intermetallic La3Au9Ga2 (No. 71) by r2SCAN -> colour CIELAB (L*) 81, colour CIELAB (a*) 2, colour CIELAB (b*) 8, colour CIELAB (C*) 8